DFT results

Pd$_2$CuAg [R3m]
functional: r2SCAN
worst-axis ρ$_{0λ}$: 14.7 ×10⁻¹⁶ Ω m²